[r2SCAN] CaGa2O4 (space group Pnma): unit cell volume = 345.8 Å³, number of formula units Z = 4
[r²SCAN+rVV10] orthorhombic In2Bi3O2F11 (space group Pnma, orthorhombic): unit cell volume (72 atoms) = 978.5 Å³
[PBE] cubic Os2U (space group Fd-3m, cubic): unit cell volume = 427.0 Å³, number of formula units Z = 8
[PBEsol] cubic Cu2Pd6B (space group Fm-3m, cubic): unit cell volume (Z = 4) = 485.8 Å³
[r²SCAN+D3(BJ)] monoclinic C6Br3Cl3 (space group C2/c, monoclinic): unit cell volume = 985.9 Å³, number of atoms in the cell = 48
[r2SCAN] monoclinic Sn3Pb4S6Se (space group Cm, monoclinic): unit cell volume (Z = 2) = 743.6 Å³
[PBE] rhombohedral NiAl (space group R-3m, rhombohedral): unit cell volume (hexagonal axes) = 72.63 Å³, number of atoms in the cell = 6, volume per atom = 12.10 Å³
[PBEsol] trigonal Y3PSe2 (space group P-3m1, trigonal): unit cell volume (6 atoms) = 136.3 Å³
[r2SCAN] Cs2UO4 (space group I4/mmm): unit cell volume (Z = 2) = 290.4 Å³, volume per atom = 20.74 Å³
[PBEsol] monoclinic AlGa3N2P2 (space group Pm, monoclinic): unit cell volume = 121.5 Å³, number of formula units Z = 1
[SevenNet-0 (machine-learned potential)] monoclinic Ga3AlO6 (space group Cm, monoclinic): unit cell volume = 211.2 Å³, number of formula units Z = 2
[r2SCAN] rhombohedral GaZn2Sr (space group R-3m, rhombohedral): unit cell volume (hexagonal axes, 12 atoms) = 272.2 Å³
[SCAN] tetragonal CdMgTe2 (space group P4/mmm, tetragonal): unit cell volume = 108.5 Å³, number of atoms in the cell = 4, volume per atom = 27.12 Å³
[PBE] cubic InPF6 (space group Fm-3m, cubic): unit cell volume = 721.9 Å³, number of atoms in the cell = 32, volume per atom = 22.56 Å³
[PET-OMat-S (machine-learned potential)] orthorhombic TaTi2N3 (space group Immm, orthorhombic): unit cell volume (12 atoms) = 120.6 Å³
[PET-OMat-S (machine-learned potential)] hexagonal Al2NbCs3Si3 (space group P-62m, hexagonal): unit cell volume = 308.3 Å³, number of atoms in the cell = 9, volume per atom = 34.26 Å³
[HSE06] tetragonal Lu2MgSiO6 (space group I4/m, tetragonal): unit cell volume = 199.1 Å³, number of formula units Z = 2
[r2SCAN] tetragonal MgPo6Te2 (space group P4/nmm, tetragonal): unit cell volume = 671.4 Å³, number of formula units Z = 2
[r²SCAN+D3(BJ)] trigonal H2Hg2O3 (space group P-3m1, trigonal): unit cell volume (Z = 1) = 82.48 Å³
[PET-OMAD-S (machine-learned potential)] RbLiS (space group P4/nmm): unit cell volume (Z = 2) = 137.1 Å³, volume per atom = 22.85 Å³
[r2SCAN] tetragonal TiZrHf2N4 (space group P4mm, tetragonal): unit cell volume (8 atoms) = 90.31 Å³
[r²SCAN+rVV10] monoclinic ZnBi2O4 (space group C2/m, monoclinic): unit cell volume (Z = 2) = 205.9 Å³
[PBEsol+D3(BJ)] rhombohedral bismuth selenochloride (space group R3m, rhombohedral): unit cell volume (hexagonal axes) = 249.1 Å³, number of atoms in the cell = 9
[r2SCAN] tetragonal Sn2Au2TiCa (space group I-42d, tetragonal): unit cell volume = 549.8 Å³, number of formula units Z = 4